Simulation summary

Q: What does r2SCAN meta-GGA give for ordered Cd0.5Zn0.5SiAs2 (space group I-4)?
A: The conventional cell volume (16 atoms) is 363.0 Å³.

Task: estimate the DFT (PBEsol) result for Zr6Sc2SO (space group Fm-3m).
Answer: volume of the unit cell (Z = 4) 813.8 Å³

Task: estimate the SevenNet-l3i5 (machine-learned potential) result for hcp Lu.
Answer: cell volume V 59.08 Å³, number of atoms in the cell 2 and volume per atom 29.54 Å³

Task: estimate the r2SCAN+U result for NiPd4O5 (nickel palladium oxide) (space group Ama2).
Answer: unit cell volume 486.8 Å³ and number of atoms in the cell 40

Q: What does MACE-MPA-0 (machine-learned potential) give for TiCo2NiSi2 (space group P21/m)?
A: The cell volume V is 144.3 Å³ and the number of formula units Z is 2.

Q: What does DFT (PBEsol) give for Ba2TiSnO6 (barium titanium tin oxide) (space group P4/mmm)?
A: The unit cell volume is 133.3 Å³, the number of formula units Z is 1 and the volume per atom is 13.33 Å³.

Task: estimate the r2SCAN+U result for YWO4 (yttrium tungsten oxide) (space group Cmmm).
Answer: unit cell volume 156.8 Å³ and number of formula units Z 2

Q: What does rev-vdW-DF2 give for rucklidgeite (PbBi2Te4) (space group R-3m)?
A: The volume of the unit cell (hexagonal axes) is 728.2 Å³ and the number of formula units Z is 3.

Q: What does DFT (PBEsol) give for Ag2SiS3 (space group Cmc21)?
A: The unit cell volume is 492.8 Å³ and the number of formula units Z is 4.

Q: What does MS-B86bl give for InGaAs2 (indium gallium arsenide) (space group P4/mmm)?
A: The cell volume V is 84.85 Å³ and the number of formula units Z is 1.

Q: What does r2SCAN meta-GGA give for Mn2Th2Ge2C (space group C2/m)?
A: The unit cell volume is 265.4 Å³ and the number of atoms in the cell is 14.

Task: estimate the r2SCAN+rVV10 result for BiSc2O5 (bismuth scandium oxide) (space group P21/c).
Answer: cell volume 804.5 Å³, number of atoms in the cell 64 and volume per atom 12.57 Å³